First-principles data

C8H4Cl2S8 (space group C2/m)
functional: r2SCAN+rVV10
DOS at EF: 0.075 per eV per atom

NaFeCl4 (sodium tetrachloroferrate) (space group P212121)
functional: r2SCAN+U+rVV10
magnetic moment per atom: 0.00 Bohr magnetons per atom

Na2CuAlF7 (space group Imma)
functional: r2SCAN
density-of-states mass of conduction electrons: 7.3 mₑ
effective density of states at the conduction band edge at 300 K: 4.9e+20 cm^-3
ΔE to next CB (same spin): 0.00 eV
effective mass of holes: 5.0 mₑ
mh* (DOS): 7.3 mₑ
effective density of states for holes at T = 300 K: 5e+20 cm^-3

NbCa2Na3S6 (space group C2/m)
functional: r2SCAN
energy above hull (E_hull): 29 meV/atom
cohesive energy per atom: 4.30 eV atom⁻¹
D_calc: 2.78 g cm⁻³